Sn2As2Te5 [P-3m1]
functional: HSE06 + spin-orbit coupling
intrinsic carrier density at 300 K: 5.6e+17 cm⁻³
intrinsic carrier density at 600 K: 1e+19 cm⁻³
intrinsic carrier density at 900 K: 3.7e+19 cm⁻³

PtAsTe4 [C2/m]
functional: r²SCAN+rVV10
density of states at the Fermi level with spin-orbit coupling: 0.39 per eV per atom

YTcRu [Cmcm]
functional: r²SCAN with the coupling to phonons
Sommerfeld coefficient γ (r2SCAN, SOC-corrected where applicable): 8.61 mJ/(mol K²)

In12Ga2Sn5 [C2/m]
functional: DFT-r2SCAN
g(E_F): 0.47 per eV per atom

Cu2HgMnS4 [I-42m]
functional: DFT-r2SCAN
Cu 3d orbital occupancy per atom: 9.6
band center ε_3d − E_F of occupied Cu states: -2.32 eV
Hg 5d orbital occupancy per atom: 9.9
band center ε_5d − E_F of occupied Hg states: -6.86 eV
Mn 3d orbital occupancy per atom: 5.3
band center ε_3d − E_F of occupied Mn states: -2.91 eV

KRuO3 [P21/m]
functional: MACE-MPA-0 (machine-learned potential)
average volume per atom: 14.8 Å3/atom

CaLa2Ag3 [P4/mmm], (001) surface plane, outermost layer half a plane of Ca, subsurface Ag
functional: DFT-r2SCAN
mean in-plane tensile surface stress: -0.1 N/m

In4GaAlAs6 [Pm], neutral hydrogen interstitial (H_i), 24-atom cell, from the pure elements
functional: DFT-HSE06
remark: doubtful: it includes the strain energy of another functional's geometry
formation energy E_f: 1.61 eV

ScIrSi [P-62m]
functional: DFT-r2SCAN
unscreened free-carrier plasma energy ħω_p: 4.37 eV
minimum unscreened plasma energy over polarizations: 1.97 eV
ħω of the lowest plasmon: 19.10 eV
solar-weighted absorptance of an optically thick sample: 46 %
T_lum (film thickness 10 nm): 35 %
width of the hyperbolic frequency range: 0.22 eV

KTl2OsCl8 [P2/m]
functional: r²SCAN+rVV10
electron effective mass m*: 5.60 m₀

YNiPd2Ga4 [R-3m]
functional: DFT-r2SCAN
remark: metallic, and in good metals electrons carry most of the heat
K/G: 3.30
longitudinal wave velocity: 4.47 km/s
transverse sound velocity: 2.08 km/s
average acoustic velocity: 2.34 km/s
characteristic Debye temperature Θ: 274 K
κ_L,min: 0.74 W/m-K

Ba2TiSnO6 [Amm2]
functional: DD-PBE0
theoretical bandgap energy: 4.11 eV

TlSrBr3 [P21/m]
functional: r²SCAN+rVV10
theoretical minimum direct band gap: 4.04 eV
theoretical fundamental gap including spin–orbit effects: 3.70 eV

La2FeGeO6 [P-1]
functional: r²SCAN+U
La 5d orbital occupancy per atom: 1.1
centre of gravity of the occupied La 5d states with respect to the top of the valence band: -4.27 eV
La 4f orbital occupancy per atom: 0.2
centre of gravity of the occupied La 4f states with respect to the top of the valence band: -3.42 eV
Fe 3d orbital occupancy per atom: 6.2
centre of gravity of the occupied Fe 3d states with respect to the top of the valence band: -3.48 eV

Ga4SbAs3 [P-43m], at 300 K
functional: r²SCAN+rVV10
third- to second-order force ratio F_3/F_2 in percent at classical thermal displacements: 17
percent 4-phonon contribution to τ⁻¹ of heat-carrying phonons: 11
coherence contribution to lattice thermal conductivity in percent: 1

AmTiSi3O9 [P-6c2]
functional: r²SCAN+U
magnetic moment per atom: 0.50 μ_B/atom

CuAsS2 [Pnma], holes
functional: r²SCAN + spin-orbit coupling
remark: The undoped crystal's own electrons and holes change the coefficient by 10 μV/K or more up to 10¹⁹ per cm³ at 600 K and up to 10²⁰ at 900 K, and the second set's often at heavier doping and lower temperature too. Those values, of which some even have their sign reversed, hang on the gap, and on giving electrons and holes the same relaxation time. r2SCAN usually makes a gap too narrow
900 K Seebeck coefficient when doped to 1e+18 carriers per cubic centimeter: -206 uV/K
900 K Seebeck coefficient when doped to 1e+19 carriers per cubic centimeter: -131 uV/K
900 K Seebeck coefficient when doped to 1e+20 carriers per cubic centimeter: 259 uV/K
900 K Seebeck coefficient when doped to 1e+21 carriers per cubic centimeter: 178 uV/K

Rb2LiAlF6 [P-3m1]
functional: DFT-HSE06
lowest optical-branch frequency at the BZ center (negative for an imaginary mode): 32.48 1/cm

Tl2NiO4 [Ima2]
functional: r²SCAN+U
theoretical minimum direct band gap: 0.20 eV
theoretical fundamental gap including spin–orbit effects: 0.11 eV

Ca2CoNbO6 [P21/m]
functional: DFT-r2SCAN
AFM ordering temperature (T_N): 207 K
T_ord (mean field): 475 K
Θ_CW: -404 K
bandwidth of the spin-wave dispersion: 70 meV
max. magnon speed: 39 km/s
lowest magnon velocity: 16 km/s

YInSe2 [R3m]
functional: r²SCAN+rVV10
VB1–VB2 splitting: 1.27 eV

BaLi2Se2 [I4/mmm]
functional: DFT-PBEsol
low-frequency dielectric constant: 17.3

film of Pd2Si on AlP(110)
functional: DFT-r2SCAN
interface energy E_int: 1.14 J/m²

MgHg4SSe4 [R3m]
functional: PET-OMAD-S (machine-learned potential)
remark: without LO-TO splitting
highest-frequency Γ mode without LO–TO splitting: 289 1/cm